Computed values

Within vdW-DF2, CrIn2Se2S2 [Imma] (no spin) (remark: doubtful: it includes the strain energy of another functional's geometry) is found to have an energy relative to the ferromagnetic start of 1187 meV per Cr atom.